At the r2SCAN+rVV10 with HSE06 band edges level, Cmcm DyCl3(001)/F-43m ZnSe(100) (remark: 4f levels left out) shows a VBO (DyCl3 relative to ZnSe) of -3.15 eV and a CBO (DyCl3 relative to ZnSe) of -0.707 eV.